First-principles data

| Compound | Space group | Method | Remark | M_tot [μB per formula unit] |
|---|---|---|---|---|
| monoclinic Mn2P2O7 | P21/c, No. 14 | DFT (PBEsol) | other calculations of this phase find no net moment | 10.00 |
| hexagonal LiNiGe | P63/mmc, No. 194 | r2SCAN meta-GGA | - | 0.00 |
| rhombohedral AgCrS2 | R3m, No. 160 | DFT (PBE) | other calculations of this phase find no net moment | 3.0 |
| rhombohedral Li4Ta3NbO12 | R3, No. 146 | r2SCAN+rVV10 | - | 0.00 |
| orthorhombic TeO2 | Pbcn, No. 60 | DFT (PBE) | - | 0.00 |
| hexagonal CdSe | - | HSE06+D3 | - | 0.00 |
| monoclinic BiNbO4 | Cc, No. 9 | r2SCAN meta-GGA | - | 0.00 |
| orthorhombic La2CoNiBi | Pbam, No. 55 | DFT (PBE) | another spin order may be lower | 0.86 |
| rhombohedral CsBiF6 | R-3, No. 148 | r2SCAN+rVV10 | - | 0.00 |
| triclinic CsKTi2Br8 | P-1, No. 2 | r2SCAN+U+rVV10 | - | 2.00 |
| CsPdRu2O8 | C2/m | r2SCAN meta-GGA | - | 0.00 |
| LiV6O15 | Cm | PBE+U | - | 0.99 |
| trigonal Sc9B6N4H4 | P3m1, No. 156 | r2SCAN meta-GGA | - | 0.00 |
| hexagonal BaFe12O19 | P63/mmc, No. 194 | LAK | - | 20.00 |
| tetragonal TiAu2 | I4/mmm, No. 139 | TM | - | 0.41 |
| cubic Fe7Ge | Fm-3m, No. 225 | r2SCAN meta-GGA | - | 18.86 |
| monoclinic VPt4S3Se7 | Cm, No. 8 | mBEEF | another spin order may be lower | 1.60 |
| La3Sb2S | P-3m1 | r2SCAN+rVV10 | - | 0.00 |
| orthorhombic Cs2Zn3S4 | Ibam, No. 72 | HSE06 hybrid DFT | - | 0.00 |
| Li2SrSiO4 | Ama2 | HSE06 hybrid DFT | - | 0.00 |
| CuAu-ordered Ga2AsP | P-4m2 | r2SCAN+rVV10 | - | 0.00 |
| tetragonal RuNiCu | P4mm, No. 99 | PBEsol+SOC | - | 0.22 |
| tetragonal Ni2Cu | I4/mmm, No. 139 | r2SCAN meta-GGA | - | 0.00 |
| monoclinic Rb3Pa2UN6 | C2/m, No. 12 | r2SCAN meta-GGA | - | 1.00 |